Compound & Space group & Method & Result \\
\hline
AgGeVO5 & C2/c & PBE+U & unit cell volume 393.3 Å³; number of formula units Z 4; volume per atom 12.29 Å³ \\
tetragonal SrLaNi4As2P2 & P4/mmm & DFT (r2SCAN) & unit cell volume 169.2 Å³; number of formula units Z 1; volume per atom 16.92 Å³ \\
monoclinic YbCo2O4 & P2/m & PET-OMat-S (machine-learned potential) & unit cell volume (7 atoms) 85.34 Å³; volume per atom 12.19 Å³ \\
cubic magnesium telluride & Fm-3m & PET-OMAD-S (machine-learned potential) & unit cell volume 205.8 Å³; number of atoms in the cell 8; volume per atom 25.72 Å³ \\
CaF2 & Fm-3m & AM05 & unit cell volume (12 atoms) 162.8 Å³ \\
Hf4AuCu2Ga & R-3m & DFT (PBEsol) & unit cell volume (hexagonal axes, Z = 3) 417.9 Å³ \\
trigonal PbTmInCl6 & P-31c & r2SCAN+rVV10 & unit cell volume (18 atoms) 568.3 Å³ \\
monoclinic AgPdAu2Sn16 & P2 & DFT (r2SCAN) & unit cell volume (Z = 1) 505.0 Å³; volume per atom 25.25 Å³ \\
hexagonal ordered Sc2In0.5Al0.5 & P-6m2 & DFT (PBEsol) & unit cell volume 129.0 Å³; number of atoms in the cell 6 \\
Ga8Al & P-1 & DFT (r2SCAN) & unit cell volume 163.0 Å³; number of formula units Z 1 \\
C5H3I2N & Fmm2 & r2SCAN+D3(BJ) & unit cell volume 709.2 Å³; number of atoms in the cell 44 \\
monoclinic CrIn31Sn16Se16 & P2 & r2SCAN+rVV10 & unit cell volume 2062 Å³; number of atoms in the cell 64 \\
rhombohedral barium tellurite & R3c & DFT (r2SCAN) & unit cell volume (hexagonal axes, Z = 6) 533.4 Å³ \\
KTl2HgI5 & Cmc21 & r2SCAN+rVV10 & unit cell volume (Z = 4) 1511 Å³ \\
tetragonal CaAu3Ge & I4mm & DFT (r2SCAN) & unit cell volume (Z = 2) 211.6 Å³ \\
monoclinic MgZn3Se4 & Cm & PET-OMat-S (machine-learned potential) & unit cell volume 391.4 Å³; number of formula units Z 2 \\
Hf3Fe4Sn & R-3m & rVV10 & unit cell volume (hexagonal axes) 371.5 Å³; number of formula units Z 3 \\
cubic NaBaAs & F-43m & r2SCAN+rVV10 & unit cell volume 414.0 Å³; number of atoms in the cell 12 \\
Mn2AsTe & P-6m2 & DFT (r2SCAN) & unit cell volume (4 atoms) 83.40 Å³; volume per atom 20.85 Å³ \\
cubic NbIrPb & F-43m & DFT-LDA & unit cell volume (12 atoms) 238.3 Å³ \\
monoclinic Ge3SeTe2 & C2/m & PET-OMat-S (machine-learned potential) & unit cell volume 614.7 Å³; number of formula units Z 4; volume per atom 25.61 Å³ \\
trigonal SrMg5Bi4 & P-3m1 & r2SCAN+rVV10 & unit cell volume (10 atoms) 296.0 Å³ \\
trigonal VMoN2 & P-3m1 & WC & unit cell volume (4 atoms) 36.65 Å³ \\
monoclinic MoFeB8 & C2/m & PET-OMat-S (machine-learned potential) & unit cell volume (20 atoms) 159.0 Å³ \\
monoclinic Ag2CdGeTe2Se2 & C2 & DFT (r2SCAN) & unit cell volume (16 atoms) 466.6 Å³; volume per atom 29.16 Å³ \\
rock-salt sodium chloride & Fm-3m & DFT (PBEsol) & unit cell volume (Z = 4) 176.2 Å³; volume per atom 22.03 Å³ \\
hexagonal HfTaCP & P6_3mc & DFT (r2SCAN) & unit cell volume 113.4 Å³; number of formula units Z 2 \\
orthorhombic Au2GeSe3 & Imm2 & rev-vdW-DF2 & unit cell volume (Z = 2) 312.6 Å³; volume per atom 26.05 Å³ \\
β-indium sulfide & - & MACE-MPA-0+D3(BJ) (machine-learned potential) & unit cell volume 1888 Å³; number of formula units Z 16 \\
rock-salt potassium iodide & - & DFT (PBEsol) & unit cell volume (Z = 4) 345.1 Å³ \\
BaPb2Bi2 & R-3m & r2SCAN+rVV10 & unit cell volume (hexagonal axes) 568.5 Å³; number of atoms in the cell 15 \\
TiFeCo2Al2 & P3m1 & DFT (r2SCAN) & unit cell volume 70.38 Å³; number of formula units Z 1 \\